Crystal  System  Theory  Distance of the dopant's acceptor level from the nearer band edge [eV]
alpha-bismuth tetratitanate  Al_Ti  derived from HSE06, and from the study of a defect (r2SCAN, against HSE06's band edges)  0.84